| compound | space group | theory | unit cell volume [Å³] | number of formula units Z |
|---|---|---|---|---|
| trigonal BaMg5P4 | P-3m1 | DFT-PBEsol | 217.6 | 1 |